Computed values

r²SCAN+rVV10 gives CoMgSb6 (P-3m1, trigonal) a mean atomic volume of 25.2 A^3/atom.

r²SCAN+rVV10 predicts that C8H14O12Sr2 (P21/c) has a mean atomic volume of 9.3 A^3/atom.